DFT results

Compound  Space group  Functional  Result
InAl₂GaAs₂Sb₂  Cm  PET-OMat-S (machine-learned potential)  unit cell volume 451.0 Å³; number of atoms in the cell 16
Mg₂GeSiAs₄  I4̄2m  PBEsol  cell volume V 382.4 Å³; number of atoms in the cell 16
L10 CoPt  P4/mmm  MEAM (force field)  volume of the unit cell 27.01 Å³; number of formula units Z 1; volume per atom 13.50 Å³
B1 PbTe  -  GFN1-xTB (tight binding)  unit cell volume 241.3 Å³; number of formula units Z 4
Rb  Im-3m  revPBE  cell volume V (2 atoms) 153.8 Å³
Au₄SeS  P4̄3m  r2SCAN+D4  unit-cell volume 156.3 Å³; number of formula units Z 1
Tl₃YBi₂S₆  C2/m  r2SCAN+rVV10  unit cell volume 634.8 Å³; number of formula units Z 2; volume per atom 26.45 Å³
CaCuZrO₄  I4mm  SevenNet-l3i5 (machine-learned potential)  unit-cell volume 167.7 Å³; number of formula units Z 2
LiOsO₃  P6₃  r2SCAN  conventional cell volume (30 atoms) 311.1 Å³
NbMo  Pm3̄m  optB88-vdW  unit cell volume (Z = 1) 33.96 Å³
Ba₃Hg₂P₄  C2/m  r2SCAN  unit cell volume 501.3 Å³; number of atoms in the cell 18; volume per atom 27.85 Å³
Ag  -  PBEsol  volume of the unit cell (4 atoms) 66.58 Å³; volume per atom 16.64 Å³